1. wurtz-stannite Cu2ZnSiS4, vacancy on the zinc sublattice (V_Zn): r2SCAN with HSE06 band edges (remark: further charges may be stable) number of unpaired electrons in the -1 charge state 1, number of unpaired electrons in the -2 charge state 0.00
2. thallium zirconium tin selenide (Tl2Zr2SnSe6) (C2/m): r2SCAN+rVV10 effective mass of electrons 2.00 m_0
3. intermetallic ZnTiGa2 (P4/mmm), in the MgTiGa2 lattice: TM average DOS within approximately ±0.2 eV of the Fermi level 0.311 states/eV per atom, mean carrier speed at the Fermi energy 6.486 10⁵ m/s
4. MgGeP (R-3m): r2SCAN (remark: metallic, and in good metals electrons carry most of the heat) B/G 1.76, P-wave velocity VP 5.81 km/s, speed of sound (transverse waves) 3.30 km/s, average acoustic velocity 3.67 km/s, ΘD 387 K, minimum lattice thermal conductivity 0.87 W/m-K
5. praseodymium rhodium silicide (PrRh2Si2) (I4/mmm): r2SCAN Vzz(Rh) -2.66 ×10²¹ V/m², η of the EFG at Rh 0.00, Vzz(Si) 1.78 ×10²¹ V/m², η of the EFG at Si 0.00
6. tin yttrium sulfide (SnY4S7) (P-3m1), pressurized to 0.5 GPa: r2SCAN+rVV10 change in cell volume -1.387 %
7. ZrOSe (P213), positive charge carriers (holes): r2SCAN + SOC S at carrier concentration 1e+18 cm⁻³ and T = 300 K 522 μV K⁻¹, S at carrier concentration 1e+19 cm⁻³ and T = 300 K 326 μV K⁻¹, S at carrier concentration 1e+20 cm⁻³ and T = 300 K 146 μV K⁻¹, S at carrier concentration 1e+21 cm⁻³ and T = 300 K 42 μV K⁻¹
8. intermetallic CuPdNi2 (P2/m): BLYP+SOC average DOS within approximately ±0.4 eV of the Fermi level 1.317 states/eV per atom, largest local spin magnetic moment μ_spin 0.572 μB, maximum on-site orbital magnetic moment (absolute value) 0.059 μB